Calculated properties

Ta2Nb4As3P3 in Cm by r2SCAN -> unit cell volume (24 atoms) 400.5 Å³
Ti4VN5 in Immm by GFN1-xTB (tight binding) -> unit cell volume (Z = 2) 171.7 Å³, volume per atom 8.585 Å³
K3NaAg2Te3 in Amm2 by SevenNet-l3i5 (machine-learned potential) -> cell volume V 556.8 Å³, number of formula units Z 2
zinc indium hafnium oxide (ZnIn2HfO6) in R3, rhombohedral by PBEsol -> unit cell volume (hexagonal axes) 363.5 Å³, number of atoms in the cell 30
AlBN2 in R3m, rhombohedral by r2SCAN -> unit cell volume (hexagonal axes, 12 atoms) 98.38 Å³
hexagonal CdSe by LAK -> volume of the unit cell 121.7 Å³, number of formula units Z 2, volume per atom 30.43 Å³
Ca5LaAu2 intermetallic in Pmc2_1, orthorhombic by r2SCAN -> conventional cell volume 530.1 Å³, number of atoms in the cell 16, volume per atom 33.13 Å³
AgLiH2O2 in Pm, monoclinic by RPBE -> volume of the unit cell 76.41 Å³, number of formula units Z 1